## Au2ZrAl (P4/mmm)
r2SCAN results
energy of formation: -0.51 eV per atom